Computed values

With DFT (r2SCAN), we obtain for the (110) surface of LiV$_3$Se$_4$ (P-43m, no. 215) a workfunction of 4.53 eV. Calculations on barium tellurite (P2$_1$/c, no. 14) with r2SCAN+rVV10 yield a Bader partial charge averaged over Ba sites of 1.63 e, a Bader partial charge averaged over Te sites of 2.25 e and a Bader partial charge averaged over O sites of -1.29 e. With r2SCAN+rVV10 shifted to the HSE06 gap, we obtain for NiC6N2H4Br2 (Pmc21) a n$_a$(589 nm) of 1.82, a refractive index for 589 nm light polarised parallel to the b-axis of 2.02 and a n$_c$(589 nm) of 2.13. Calculations on B33 HfNi (Cmcm) with DFT (r2SCAN) yield an EFG tensor eigenvalue V$_{zz}$ for Hf of -4.43 ×10²¹ V/m², an asymmetry parameter of the electric field gradient at Hf of 0.72, a magnitude of e²qQ/h at the Hf site of 361 MHz, a Hf NQR frequency ν$_{NQR}$ (highest line) of 73.2 MHz, an EFG tensor eigenvalue V$_{zz}$ for Ni of 5.16 ×10²¹ V/m² and an asymmetry parameter of the electric field gradient at Ni of 0.41.